First-principles data

r²SCAN+rVV10 run on Bi₃La₂Ba₂ (I2₁3) finished: unit cell volume = 1052 Å³, number of atoms in the cell = 28
r²SCAN run on Ge3P4 (Fd-3m) finished: cell volume (56 atoms) = 1079 Å³, volume per atom = 19.27 Å³
GGA-PBE run on Al₂Ga₂SbAs₃ (Pm) finished: unit cell volume = 200.9 Å³, number of formula units Z = 1
GGA-PBEsol run on Nb₂LiNaO₆ (R3) finished: cell volume V (hexagonal axes, 30 atoms) = 340.7 Å³, volume per atom = 11.36 Å³
r²SCAN run on Ni₄MnGe₆ (I4̄2m) finished: unit cell volume (22 atoms) = 329.8 Å³
SevenNet-0 (machine-learned potential) run on AgSeO₃ (P2₁/m) finished: unit-cell volume (Z = 4) = 267.3 Å³
LDA run on AlIn₂P₂As (Imm2) finished: unit cell volume = 287.1 Å³, number of atoms in the cell = 12
r²SCAN run on PdRh₂CoLa₆ (R3) finished: volume of the conventional unit cell (hexagonal axes) = 876.6 Å³, number of atoms in the cell = 30
r²SCAN run on Sm₂Pr₃Ge₃ (P6₃/mcm) finished: cell volume (16 atoms) = 452.2 Å³
r²SCAN+rVV10 run on MgAl2Se4 (P-42m) finished: volume of the unit cell = 184.7 Å³, number of formula units Z = 1, volume per atom = 26.39 Å³
GGA-PBE run on Cd₂SSe (P4̄m2) finished: volume of the conventional unit cell = 111.6 Å³, number of formula units Z = 1
r²SCAN+U run on LiVO₄C (P2₁/c) finished: unit cell volume (28 atoms) = 266.8 Å³
r²SCAN run on RhCaSe₃ (Cmcm) finished: conventional cell volume = 419.9 Å³, number of formula units Z = 4, volume per atom = 21.00 Å³
PBE+D3(BJ) run on InB2Sb3 (P-6m2) finished: conventional cell volume (Z = 2) = 269.3 Å³
LDA run on Bi7O5F11 (C2) finished: conventional cell volume = 649.1 Å³, number of formula units Z = 2
MACE-MPA-0 (machine-learned potential) run on Sc3YAl2N6 (Cm) finished: volume of the unit cell (24 atoms) = 321.3 Å³, volume per atom = 13.39 Å³